Computed values

thortveitite-type Sc₂Ge₂O₇ (space group C2/m, monoclinic), O vacancy (V_O), crystallographic site 2c, frac. coords. [0, 0, 0.5] by DD-RSH-CAM (remark: The perfect crystal gains by a distortion that a defect or a carrier set off in another calculation, so it is probably unstable at 0 K, and these numbers are for the undistorted form) -> E(+2/0) - E_VBM 4.53 eV, E_CBM - E(+2/0) 3.51 eV